First-principles data

[PBEsol with the coupling to phonons] V6CoGa [No. 200]: γ = 50.96 mJ/(mol K²)